Simulation summary

Ba₂NdSbO₆ (space group R3̄, no. 148), Sm-for-Nd substitution, under the most favorable growth conditions for the defect by r²SCAN with HSE06 band edges (remark: further charges may be stable) -> E_form at the VBM (q = 0) 0.07 eV
La₄Fe₃IrSi₄ (space group P4̄m2, no. 115) by r²SCAN -> density ρ 6.86 g/cc
TlLaGeSe4 (space group Pbca), Sb on Ge's site, in the growth that favours it most by r²SCAN+rVV10 with HSE06 band edges (remark: further charges may be stable) -> defect formation energy at mid-gap 1.04 eV
C8H7BF3K (space group Pca21) by r²SCAN+rVV10 -> K 3p electron count per atom (filled states) 6.0, centroid of the occupied K 3p PDOS (E_VBM = 0) -12.14 eV, B 2p electron count per atom (filled states) 1.0, centroid of the occupied B 2p PDOS (E_VBM = 0) -6.27 eV, C 2p electron count per atom (filled states) 2.9, centroid of the occupied C 2p PDOS (E_VBM = 0) -4.11 eV
T-YTaO₄, Ta vacancy by r²SCAN with HSE06 band edges -> number of unpaired electrons (q = +2) 1, number of unpaired electrons (q = +1) 0.00, number of unpaired electrons (q = 0) 1, number of unpaired electrons (q = -2) 1, number of unpaired electrons (q = -5) 0.00
CsYMo₂O₈ (space group P2/c, no. 13) by r²SCAN -> total (electronic + ionic) dielectric constant 10.4
NdTeF (space group P4/nmm, no. 129) by Boltzmann equation in r²SCAN -> coherence fraction κC/(κP + κC) at 300 K from r2SCAN BTE calculations 5.30 %, lattice thermal conductivity anisotropy ratio κ_max/κ_min at 300 K (BTE, r2SCAN) 1.84, lattice contribution to the thermal conductivity along the least conducting axis at 300 K, calculated by solving the BTE with the r²SCAN functional 1.66 W/m-K, mode-averaged phonon linewidth normalized by frequency at 300 K with the r2SCAN meta-GGA 4.4 %, average lattice thermal conductivity at 300 K (r2SCAN) 2.58 W/m-K
Sc₂Rh₂Au (space group P4/mbm, no. 127) by r²SCAN -> density of states at the Fermi level with spin-orbit coupling 0.52 per eV per atom
La₄NiGa₃ (space group Pmm2, no. 25) by r²SCAN -> unscreened Drude plasma frequency ħω_p 2.39 eV, smallest principal value of unscreened ħω_p 2.18 eV, lowest bulk plasmon energy 12.01 eV, plasmonic figure of merit −ε′/ε″ at 633 nm 0.07, solar absorptance αs (opaque) 42 %, visible light transmittance of a 10 nm film 21 %
PdPt₂Ga₆ (space group P3̄m1, no. 164) by r²SCAN -> average atomic basin volume of palladium from Bader analysis 20.6 Å^3, average atomic basin volume of platinum from Bader analysis 23.8 Å^3, average atomic basin volume of gallium from Bader analysis 14.7 Å^3
GeSeS (space group P2₁/c, no. 14) by HSE -> computed bandgap 2.61 eV
KBa₂IrO₄ (space group I4/mmm, no. 139) by r²SCAN -> m*_DOS (electrons) 11 m_e, NC (300 K) 9.3e+20 cm^-3, energy of the next same-spin conduction band above the lowest conduction band 0.09 eV, effective mass (holes) 7.4 m_e, valence-band density-of-states effective mass 5.5 m_e, effective density of states in the valence band at 300 K 3.2e+20 cm^-3
Cu8Se3S3 (space group R-3m) by r²SCAN -> ωp 2.03 eV, Fermi velocity vF (rms) 3.33 ×10⁵ m/s, λ × ρ0 43.9 ×10⁻¹⁶ Ω m², smallest principal plasma frequency 1.97 eV, largest intraband plasma frequency 2.05 eV, best-axis ρλ 43.1 ×10⁻¹⁶ Ω m²
TaCoNiRu (space group Pmmm, no. 47) by r²SCAN -> second-order elastic constant C11 314 GPa, second-order elastic constant C12 222 GPa, second-order elastic constant C13 156 GPa, second-order elastic constant C22 376 GPa, second-order elastic constant C23 192 GPa, second-order elastic constant C33 335 GPa
SiAsSe₃ (space group R3̄, no. 148), at 300 kelvin by r²SCAN+rVV10 -> lattice thermal conductivity κL of an individual 100 nm crystallite along the a axis 1.8 W/m-K, κL along b in a single 100 nm grain 1.8 W/m-K, intragrain lattice thermal conductivity along c for a grain size of 100 nm 0.34 W/m-K
LaInO₃(100) (Pnma) with a BeTe(110) (F4̄3m) overlayer by r²SCAN+rVV10 -> work of interfacial separation 1.77 J/m², shortest film–substrate distance 1.48 Å, interfacial dipole 0.744 eV
BiIBr4 (space group C2/c) by r²SCAN shifted to the HSE06 gap + spin-orbit coupling -> refractive index along the b axis at 589 nm 2.34, index of refraction at 589 nm for light polarized 41° from the c-axis 2.34, refractive index at 589 nm for light polarized at 44° to a 2.92
Os₄O₅ (space group Cmcm, no. 63), using the Fe₄O₅ cell parameters by HSE -> computed bandgap 0.00 eV
I4/mcm Fe2B(211) on Cmce BaB2Se6(001) by r²SCAN+rVV10 (remark: this method failed a lab check: work of separation) -> work of interfacial separation 1.43 J/m²
SbP (space group C2/m, no. 12) by r²SCAN+rVV10 -> formation energy 0.08 eV atom⁻¹
Ba2InAlSe5 (space group Cmc21) by r²SCAN+rVV10 -> nearest-neighbour Al–Se distance 2.35 Å, nearest-neighbour In–Se distance 2.60 Å, nearest-neighbour Ba–Se distance 3.21 Å
CoF₂ (space group P4₂/mnm, no. 136) by rVV10 -> incompressibility 111 GPa; vs measured: bulk modulus = 110.41 GPa (rutile, 298 K, adiabatic, Hill average from single-crystal elastic constants, ultrasonic pulse)
AgOCN (space group P2₁/m, no. 11) by HSE -> computed lowest direct bandgap 4.67 eV
Co₂Ir (space group Immm, no. 71), Mössbauer hyperfine parameters of 193Ir by r²SCAN -> Ir isomer shift relative to Ir metal 0.64 mm/s
Nd4FeOS6 (space group P63mc) by r²SCAN and HSE06 -> electronic dielectric constant 6.56, ionic dielectric constant ε_ion 13.3, optical refractive index 2.56, double refraction 0.040, optical reflectivity at photon energies below Eg 0.192, electronic polarizability volume 39.4 Å³ per formula unit
La₂N₂S (space group C2/c, no. 15) by HSE06 + spin-orbit coupling -> thermopower S (undoped, T = 600 K) -66 μV/K, thermopower S (undoped, T = 900 K) -10 μV/K
A-site-ordered perovskite CaCu₃Mn₄O₁₂, at 600 kelvin by r²SCAN+U -> kL (no isotope scattering) 7.7 W/m-K, constant-volume heat capacity 4.10 MJ/(m³ K), mode-heat-capacity-weighted average anharmonic linewidth as a percentage of frequency 2.5, percentage ratio of third-order to harmonic forces under classical thermal sampling 20
ε-Tm₂S₃ by r²SCAN -> incompressibility 82 GPa
Pd4Au2Al (space group P1) by r²SCAN -> formation energy -0.38 eV atom⁻¹
stannite CuZn₂InSe₄ by PBEsol, with the gap widened to HSE06's -> electronic part of the relative permittivity after widening the bandgap to that of HSE06 7.6, static relative permittivity εr with the bandgap opened to match HSE06 10.4
SnS2, sheet, +1.2% biaxial strain in its plane by DFT-LDA -> ionization potential 6.97 eV
Sr₄In₃Ge (space group Pmm2, no. 25) by r²SCAN -> second-order elastic constant C11 58.7 GPa, second-order elastic constant C12 25.6 GPa, second-order elastic constant C13 20.4 GPa, second-order elastic constant C22 47.3 GPa, second-order elastic constant C23 15.5 GPa, second-order elastic constant C33 63.0 GPa